First-principles data

[HSE] wurtzite BeO, Cu_{i} migration, 1+ charge state: migration energy barrier E_m parallel to the (0 0 1) plane = 0.39 eV
[CCSD(T) embedded in RPA+] garnet Y3Al5O12, Li_{i} migration, 1+ charge state (remark: this method missed its lab check): migration barrier in all three dimensions = 0.29 eV
[RPA+ on HSE06's orbitals] zinc-blende AlAs, Li_{i} migration, 1+ charge state: migration barrier in all three dimensions = 0.69 eV
[RPA+ on r2SCAN's orbitals] zinc-blende ZnTe, Cu_{i} migration, 1+ charge state (remark: this method missed its lab check): migration barrier in all three dimensions = 0.22 eV
[HSE] anatase TiO2, diffusion of the In_{Ti}-Va_{Ti} complex, 5- charge state (remark: The guest and the vacancy have formal charges of one sign, so they may repel, and be kept together only by the definition): migration barrier height along [0 1 0] = 2.24 eV, highest transition state energy for dopant hopping = 2.01 eV
[HSE] 4H-SiC, Sb_{i} migration, 3+ charge state: migration energy barrier E_m parallel to the (0 0 1) plane = 3.89 eV
[HSE] GaAs (F-43m), Cl migration by the interstitial mechanism, zinc-blende, charge +1: energy barrier for three-dimensional migration = 1.23 eV
[HSE] monoclinic ZrO2, K_{i} migration, 1+ charge state (remark: this method missed its lab check): E_mig for diffusion along [0 1 0] = 1.99 eV
[HSE] ZnO, Mn migration by the interstitial mechanism, wurtzite, charge +2, unpaired electrons: 5 (remark: this method missed its lab check): migration barrier in all three dimensions = 0.67 eV
[HSE] hexagonal BN, Zn_{i} migration, neutral charge state (remark: this method missed its lab check): energy barrier for diffusion within the (0 0 1) plane = 0.06 eV
[r²SCAN] bixbyite Y2O3, yttrium diffusion via vacancies, 3- charge state (remark: not checked against measurements): energy barrier of the shortest elementary jump (3.52 Å) = 3.00 eV
[RPA+ on HSE06's orbitals] zinc-blende CdTe, diffusion of the In_{Cd}-Va_{Cd} complex, 1- charge state (remark: this method missed its lab check): migration barrier in all three dimensions = 1.37 eV
[r²SCAN] AlN, O migration by the interstitial mechanism, wurtzite, charge -2 (remark: this method missed its lab check): energy barrier for diffusion within the (0 0 1) plane = 1.18 eV
[HSE] ZnSe (F-43m), Zr migration by the interstitial mechanism, zinc-blende, charge +1, unpaired electrons: 3 (remark: The search reached its limit of time before it had tried every likely hop, so a lower path is likelier than usual; If the spin changes on the way, to 1 unpaired electrons, the barrier in r2SCAN could be as low as 0.78 eV): energy barrier for three-dimensional migration = 1.72 eV
[HSE] wurtzite GaN, diffusion of the As_{N}-Va_{N} complex, 1+ charge state: energy barrier for three-dimensional migration = 4.57 eV, highest transition state energy for dopant hopping = 3.15 eV
[r²SCAN] cuprite Cu2O, Ag_{i} migration, 1+ charge state (remark: The lowest form's or the saddle's largest moves, in the smaller cell and then in HSE06, add up to over 0.8 Å, so HSE06's value is less sure): energy barrier for three-dimensional migration = 0.20 eV